First-principles data

Crystal  Space group  Case  Method  Remark  Result
MgCdSi2As4  I-4  at 300 K  r2SCAN  -  3rd-order/2nd-order force ratio in percent for thermal displacements with classical statistics 17; percent of heat-carrying phonon scattering due to four-phonon processes 11; percentage of κ_lat carried by phonon coherences 1
O₆₆.₆₇Zr₃₃.₃₃ glass  -  Sn_Zr, mean over sites  HSE06  this method failed its lab check; a learned potential made the glass  ε(1-/0) − Ev 4.39 eV; Ec − ε(1-/0) 0.82 eV; ε(2-/1-) − Ev 3.23 eV; Ec − ε(2-/1-) 1.98 eV; ε(2-/0) − Ev 3.81 eV; Ec − ε(2-/0) 1.40 eV
Cd₆S₅Se  #157  -  PBEsol  -  calculated VBM–CBM gap 1.0 eV
Ba2Ir3CuSb4  P-4m2  -  r2SCAN  -  colour parameter L* 71; a* 2; color parameter b* 10; CIE 1976 a,b chroma 10
ZrSrP₂(0001) slab  #166  terminated by half a plane of Sr, with P beneath  r2SCAN  -  mean in-plane tensile surface stress 0.3 N/m
PtCa₂BaO₅  #71  -  r2SCAN  has imaginary modes  largest imaginary phonon frequency -332 1/cm; high-frequency edge of the phonon DOS 926 1/cm; highest longitudinal-optic mode frequency at the Brillouin zone centre 818 1/cm
WReTe₄  #164  -  HSE06  -  calculated VBM–CBM gap 0.0 eV
PdSe₂  #14  V_Se, in the growth that favours it most  r²SCAN+rVV10 with HSE06 band edges  -  charge-state +1 formation energy (EF at the VB maximum) 2.32 eV; charge-state 0 formation energy (EF at the VB maximum) 1.94 eV; charge-state -1 formation energy (EF at the VB maximum) 2.68 eV; charge-state -2 formation energy (EF at the VB maximum) 3.68 eV; charge-state -3 formation energy (EF at the VB maximum) 5.16 eV